formula & space group & theory & absorption cross section per particle volume (C_abs/V) for a small sphere immersed in water, 400 to 700 nm [μm²/μm³] & absorption cross section per particle volume (C_abs/V) for a small sphere immersed in water, 700 to 1350 nm [μm²/μm³] \\
\hline
cubic SrLa₇ & Fm3̄m & r2SCAN & 16 & 3.6 \\
tetragonal Ni₂RuInB & P4/mmm & r2SCAN & 20 & 4.0 \\
monoclinic IrPtBi₄ & P2/m & r²SCAN+rVV10 & 14 & 4.6 \\
BiAlS2 & P3m1 & r²SCAN+rVV10 & 18 & 14 \\